Simulation summary

SCAN run on marcasite-type OsP2 (Pnnm) finished: volume of the conventional unit cell = 87.30 Å³, number of atoms in the cell = 6
DFT-r2SCAN run on Ti3MoSi4 (Pm) finished: volume of the conventional unit cell (8 atoms) = 116.1 Å³, volume per atom = 14.52 Å³
rev-vdW-DF2 run on Ga2Si4O11 (P-1) finished: volume of the conventional unit cell (17 atoms) = 233.5 Å³
PET-OMat-S (machine-learned potential) run on NaAlTe2 (C2) finished: volume of the conventional unit cell (Z = 4) = 754.2 Å³
DFT-r2SCAN run on Ir2ZnGa (P4/mmm) finished: volume of the conventional unit cell (4 atoms) = 54.51 Å³
DFT-PBE run on CsLiTa2O6 (Amm2) finished: volume of the conventional unit cell = 273.6 Å³, number of formula units Z = 2
r2SCAN+rVV10 run on Sn2Cd2SeTe3 (Pm) finished: volume of the conventional unit cell = 265.0 Å³, number of formula units Z = 1
r2SCAN+rVV10 run on AcO (P3m1) finished: volume of the conventional unit cell (28 atoms) = 635.6 Å³
DFT-r2SCAN run on BaZn(BO3)F (P-6) finished: volume of the conventional unit cell = 95.27 Å³, number of formula units Z = 1
r2SCAN+rVV10 run on InB4PSb4 (I-4) finished: volume of the conventional unit cell (Z = 2) = 378.6 Å³
DFT-r2SCAN run on Zr3N2Se2 (P6_3/mmc) finished: volume of the conventional unit cell (14 atoms) = 242.1 Å³
DFT-r2SCAN run on Ni3IrSe8 (R-3) finished: volume of the conventional unit cell (hexagonal axes) = 650.9 Å³, number of formula units Z = 3, volume per atom = 18.08 Å³
r2SCAN-L run on Mo6AlSi (P4/mmm) finished: volume of the conventional unit cell (Z = 1) = 122.1 Å³
GFN1-xTB (tight binding) run on Ti2CN (R-3m) finished: volume of the conventional unit cell (hexagonal axes) = 114.2 Å³, number of formula units Z = 3
SevenNet-l3i5 (machine-learned potential) run on Al2PSb (Cm) finished: volume of the conventional unit cell (16 atoms) = 404.9 Å³
SOGGA11 run on chalcopyrite CuBSe2 (I-42d) finished: volume of the conventional unit cell = 268.5 Å³, number of atoms in the cell = 16, volume per atom = 16.78 Å³
r2SCAN+rVV10 run on C16H20N2O6 (P-1) finished: volume of the conventional unit cell (Z = 1) = 387.6 Å³
EAM (force field) run on PtAg5 (C2/m) finished: volume of the conventional unit cell = 195.6 Å³, number of formula units Z = 2
DFT-r2SCAN run on Cu2NpSb2O4Se2 (C2/m) finished: volume of the conventional unit cell (22 atoms) = 360.6 Å³, volume per atom = 16.39 Å³
DFT-r2SCAN run on YCuAs2 (P4/nmm) finished: volume of the conventional unit cell (8 atoms) = 149.8 Å³
DFT-PBEsol run on BaInAs (P3m1) finished: volume of the conventional unit cell (3 atoms) = 95.83 Å³
DFT-PBEsol run on RuCo4Ga3 (P4/mmm) finished: volume of the conventional unit cell = 92.38 Å³, number of atoms in the cell = 8, volume per atom = 11.55 Å³
DFT-r2SCAN run on LiTcO(PO4) (Cmme) finished: volume of the conventional unit cell (32 atoms) = 338.6 Å³
DFT-r2SCAN run on Mo2CoNiPt3 (C2/m) finished: volume of the conventional unit cell = 1953 Å³, number of formula units Z = 20, volume per atom = 13.95 Å³
DFT-HSE06 run on CoPtNi3Al3 (Amm2) finished: volume of the conventional unit cell (16 atoms) = 190.5 Å³, volume per atom = 11.90 Å³
PET-OMAD-S (machine-learned potential) run on ScPt5Sn2 (I4/mmm) finished: volume of the conventional unit cell = 268.2 Å³, number of formula units Z = 2, volume per atom = 16.77 Å³
DFT-r2SCAN run on ZrRh5P (P4/mmm) finished: volume of the conventional unit cell = 102.9 Å³, number of atoms in the cell = 7
DFT-r2SCAN run on thortveitite-type Zn2V2O7 finished: volume of the conventional unit cell = 266.4 Å³, number of atoms in the cell = 22
DFT-r2SCAN run on Fe5Si7 (I4mm) finished: volume of the conventional unit cell = 302.1 Å³, number of atoms in the cell = 24, volume per atom = 12.59 Å³
DFT (LDA) run on CoNi3Cu2Sn6 (P-3m1) finished: volume of the conventional unit cell (Z = 1) = 200.6 Å³
AM05+U run on AgCuSc2Se4 (I-42m) finished: volume of the conventional unit cell = 404.4 Å³, number of formula units Z = 2, volume per atom = 25.27 Å³
rVV10 run on GaBi4Se7 (P-3m1) finished: volume of the conventional unit cell = 344.7 Å³, number of formula units Z = 1, volume per atom = 28.73 Å³